Simulation summary

formula; space group; functional; absorption cross section per unit volume of a small sphere in water from 400 to 700 nm [μm²/μm³]; absorption cross section per unit volume of a small sphere in water from 700 to 1350 nm [μm²/μm³]
Hf2AgZn6; P6/mmm; r2SCAN; 14; 6.1
Pd3Te2; R32; r2SCAN; 26; 5.4